Simulation summary

## RhGe2 (Fm-3m)
vdW-DF3-opt2 results
conventional cell volume: 204.6 Å³
number of atoms in the cell: 12
volume per atom: 17.05 Å³

## Ti<sub>13</sub>Si<sub>3</sub>B<sub>20</sub> (P-6m2)
r²SCAN results
conventional cell volume: 348.5 Å³
number of atoms in the cell: 36